[r²SCAN] SrCdGe (space group Pnma): unit cell volume (Z = 4) = 307.4 Å³
[PBEsol] SrCuAgPbSSe3 (space group P1): unit cell volume = 196.5 Å³, number of formula units Z = 1
[r²SCAN] La6PbBi (space group Fm-3m): unit cell volume = 1049 Å³, number of atoms in the cell = 32
[PET-OMAD-S (machine-learned potential)] Y2Ga4ScAlN8 (space group Amm2): unit cell volume = 416.6 Å³, number of atoms in the cell = 32
[PBE] Li7BiO6 (space group R3): unit cell volume (hexagonal axes, 42 atoms) = 426.3 Å³, volume per atom = 10.15 Å³
[r²SCAN] ZrSiC2 (space group R3m): unit cell volume (hexagonal axes) = 160.2 Å³, number of formula units Z = 3
[r²SCAN] TiMoN2 (space group R-3m): unit cell volume (hexagonal axes, 12 atoms) = 116.9 Å³
[PET-OMAD-S (machine-learned potential)] In4Sb3P (space group P-43m): unit cell volume (8 atoms) = 256.5 Å³